Computed values

* LaIn3 in No. 221: r2SCAN mean onsite force constant of the lanthanum atoms 113 N/m, mean onsite force constant of the indium atoms 51 N/m
* ZrVSi in No. 129: r2SCAN mean onsite force constant of the zirconium atoms 196 N/m, mean onsite force constant of the vanadium atoms 195 N/m, mean onsite force constant of the silicon atoms 194 N/m
* Ba2MnZrSe5 in No. 36: r2SCAN+rVV10 mean onsite force constant of the barium atoms 73 N/m, mean onsite force constant of the manganese atoms 107 N/m, mean onsite force constant of the zirconium atoms 118 N/m, mean onsite force constant of the selenium atoms 93 N/m
* BaMn2O4(O2)2 in No. 70: r2SCAN mean onsite force constant of the barium atoms 73 N/m, mean onsite force constant of the manganese atoms 430 N/m, mean onsite force constant of the oxygen atoms 260 N/m